Calculated properties

We ran HSE on Mg2Zn5S7 in R3m, No. 160 and found that its volume of the conventional unit cell (hexagonal axes) is 870.4 Å³ and its number of atoms in the cell is 42. We ran GGA-PBEsol on zircon-type ScAsO4 in I41/amd and found that its volume of the conventional unit cell is 278.5 Å³ and its number of atoms in the cell is 24. When BaAlRhO4 in R-3m, No. 166 is calculated with r²SCAN, the volume of the conventional unit cell (hexagonal axes) is 1220 Å³ and the number of atoms in the cell is 84. When BaHOCl in P6_3mc, No. 186 is calculated with PBEsol+D3(BJ), the volume of the conventional unit cell (Z = 2) is 164.2 Å³ and the volume per atom is 20.53 Å³. When FeSbO3 in R3m, No. 160 is calculated with r2SCAN+U, the volume of the conventional unit cell (hexagonal axes) is 197.8 Å³ and the number of atoms in the cell is 15. We ran B3LYP on MgK2ZnF6 in Fm-3m and found that its volume of the conventional unit cell is 536.9 Å³, its number of formula units Z is 4 and its volume per atom is 13.42 Å³. When Mg6SiSnGe in Imm2, No. 44 is calculated with PET-OMat-S (machine-learned potential), the volume of the conventional unit cell (18 atoms) is 417.2 Å³. When Ru7Ir in P4/mmm, No. 123 is calculated with GGA-PBEsol, the volume of the conventional unit cell is 111.3 Å³ and the number of atoms in the cell is 8. We ran r²SCAN on Ca2NbO4Br in Pbcm, No. 57 and found that its volume of the conventional unit cell is 539.8 Å³, its number of formula units Z is 4 and its volume per atom is 16.87 Å³. We ran PET-MAD-S 1.6 (machine-learned potential) on TaNb2Ge6 in C222 and found that its volume of the conventional unit cell is 289.2 Å³ and its number of formula units Z is 2. When Ge3Sc2Se3Te3 in R3m, No. 160 is calculated with r2SCAN+rVV10, the volume of the conventional unit cell (hexagonal axes, 33 atoms) is 881.7 Å³ and the volume per atom is 26.72 Å³. We ran MS-PBEl on PbSi7 in R3, No. 146 and found that its volume of the conventional unit cell (hexagonal axes) is 480.4 Å³ and its number of formula units Z is 3.